DFT results

Ni$_{21}$SnB$_{20}$ in Pm$\bar{3}$m; DFT (r2SCAN); interband ε2 (3 eV) 8.8; interband ε2 (5 eV) 8.1
HfNiAu in I4mm; DFT (r2SCAN); interband ε2 (0.5 eV) 1.6; interband ε2 (0.75 eV) 6.9; interband ε2 (1 eV) 19; interband ε2 (1.25 eV) 13; interband ε2 (1.5 eV) 9.4; interband ε2 (2 eV) 14